Calculated properties

Ru3Al2Co7 (P3m1)
functional: DFT-PBEsol
volume: 11.6 Å³ per atom

CsBiNb2O7(210) surface (No. 26), terminated by O over O, O, Nb and CsBiO
functional: DFT-r2SCAN
shift of the outer O atoms toward the vacuum, relative to the slab midplane: -0.12 Å

SrBiVO5(100) surface (No. 2)
functional: r²SCAN+rVV10
surface formation energy: 0.68 J m-2

RbUF5 (No. 14)
functional: r²SCAN+U
spin splitting between the valence band edges: 3.31 eV
fully spin-polarised energy range at the bottom of the conduction band: 0.93 eV

MgSc2VO6 (P1)
functional: r²SCAN+U
magnetisation μ0M: 0.11 T

ScCu2Zn2Ga2 (C2/m)
functional: DFT-r2SCAN
average Bader volume of Sc: 11.9 Å^3
average Bader volume of Cu: 13.4 Å^3
average Bader volume of Zn: 14.3 Å^3
average Bader volume of Ga: 19.1 Å^3

YFe3(BO3)4 (No. 152)
functional: r²SCAN+U
G: 68.9 GPa
elastic modulus: 181 GPa
Poisson's ratio σ: 0.32
volumetric mass density: 4.11 g/cm^3
bulk modulus under hydrostatic loading: 158 GPa
universal anisotropy index A^U: 0.80

Na3B20 (Cmmm)
functional: DFT-r2SCAN
C44: 58.3 GPa
C55: 50.9 GPa
C66: 211 GPa

Cu(BF4)F (No. 15)
functional: DFT-r2SCAN
phonon contribution to the Helmholtz free energy (T = 50 K): 75 meV atom⁻¹
phonon contribution to the Helmholtz free energy (T = 100 K): 72 meV atom⁻¹
phonon contribution to the Helmholtz free energy (T = 200 K): 60 meV atom⁻¹
phonon contribution to the Helmholtz free energy (T = 298 K): 40 meV atom⁻¹
phonon contribution to the Helmholtz free energy (T = 600 K): -54 meV atom⁻¹
phonon contribution to the Helmholtz free energy (T = 1000 K): -233 meV atom⁻¹

Ba5(O2)(PO4)3 (No. 176)
functional: DFT-r2SCAN
average Bader volume of Ba: 23.8 Å^3
average Bader volume of P: 2.8 Å^3
average Bader volume of O: 15.8 Å^3

Mn3Ga2Al(100) surface (No. 65), 3.8 Å thick film
functional: DFT-HSE06
DOS within ~0.2 eV of EF: 0.345 states/eV per atom
spin polarization around the Fermi energy: -0.08 %
largest atomic spin magnetic moment: 4.202 μ_B

FeTe2 (Pa-3), double counting: fixed, bands: pbesol, kelvin: 600
functional: PBEsol+DMFT at 600 K with a fixed double counting
magnetic-ion share of the DMFT DOS at the gap edge where that share is smaller (0 if gapless or if a wide band sets the gap): 0.00 %